DFT results

Calculations on NaCdBi (P6₃mc) with r2SCAN+rVV10 yield a per-atom electron population of the occupied Cd(4d) states of 10, an EF-referenced center of mass of the occupied Cd 4d partial DOS of -9.37 eV, a per-atom electron population of the occupied Bi(6s) states of 1.9, an EF-referenced center of mass of the occupied Bi 6s partial DOS of -11.11 eV, a per-atom electron population of the occupied Bi(6p) states of 4.5 and an EF-referenced center of mass of the occupied Bi 6p partial DOS of -2.40 eV.
Calculations on HoBi2O4Br (P4/mmm) (at 600 K) with DFT (r2SCAN) yield a median mean free path (MFP) of heat-conducting phonons of 15 nm, a median heat-carrier speed of 2.1 km s⁻¹ and a median lifetime of heat-carrying phonons of 6.8 ps.